First-principles data

We ran r2SCAN on Al2Ir2PtSbTa3 (space group P-4m2) and found that its net magnetic moment per f.u. is 0.00 μ_B.
When As2Ga4Ni5 (space group Immm) is calculated with r2SCAN, the total magnetic moment is 0.00 μB per formula unit.
We ran r2SCAN+rVV10 on RhSnTa (space group P-62m) and found that its magnetic moment is 0.00 μB/formula unit.
When ErFe8Al4 (space group I4/mmm) is calculated with r2SCAN (remark: 4f moments left out), the net magnetic moment is 18.89 μB/formula unit.
We ran r2SCAN on CsNaSnTe5 (space group I4/mcm) and found that its magnetic moment is 0.00 μB/formula unit.
We ran PBEsol on CCo6Zn2 (space group P4/mmm) (remark: another spin order may be lower) and found that its magnetic moment per formula unit is 5.94 μB.
When KNbSTe (space group P63mc) is calculated with r2SCAN, the magnetic moment is 0.00 μB/formula unit.
We ran HSE06 on CoFe2Mn (space group R-3m) (remark: another spin order may be lower) and found that its net moment is 12.05 μB/formula unit.
When Fe3Ge2Pb (space group P6/mmm) is calculated with v2-sregTM (remark: another spin order may be lower), the net magnetic moment per f.u. is 5.19 μ_B.
When NaSnTe2 (space group R-3m) is calculated with PBE, the magnetic moment per formula unit is 0.00 μB.
When 3R-silver chromium dioxide is calculated with r2SCAN+U, the magnetic moment per formula unit is 0.00 μB.
When CaCuLaO4 (space group I4mm) is calculated with r2SCAN, the net moment per formula unit is 0.00 μB.
When La3Ni4O2P4 (space group I4/mmm) is calculated with r2SCAN, the total magnetic moment per formula unit is 0.00 μB.
We ran r2SCAN on Ba2GeO3 (space group P63) and found that its magnetic moment per formula unit is 0.00 μB.
When AlMn5Si2 (space group I4/mmm) is calculated with PBEsol+SOC (remark: another spin order may be lower), the total magnetic moment is 5.21 μB per formula unit.
We ran r2SCAN on Au3HfTe4 (space group P-43m) and found that its total magnetic moment per formula unit is 0.00 μB.